DFT results

- Co-Mo-Ga compound Co2MoGa (No. 225): r²SCAN cell volume V 201.1 Å³, number of atoms in the cell 16
- TlInS2 (R3m): r²SCAN cell volume V (hexagonal axes, Z = 3) 290.8 Å³
- Pb3C2Ge (No. 156): GGA-PBEsol cell volume V 133.8 Å³, number of formula units Z 1
- AlBNAs (P-6m2): PET-OMat-S+D3(BJ) (machine-learned potential) cell volume V 59.48 Å³, number of formula units Z 1, volume per atom 14.87 Å³
- Cu16MnB15S32 (No. 81): r2SCANh cell volume V (Z = 1) 919.0 Å³, volume per atom 14.36 Å³
- Au (R-3m): r²SCAN cell volume V (hexagonal axes, 9 atoms) 158.0 Å³
- ruthenium platinum oxide (RuPtO4) (No. 65): SevenNet-l3i5 (machine-learned potential) cell volume V (12 atoms) 134.1 Å³
- Ca-Cu-Ga-Al compound CaCuGaAl2 (No. 107): GGA-PBEsol cell volume V (Z = 2) 181.8 Å³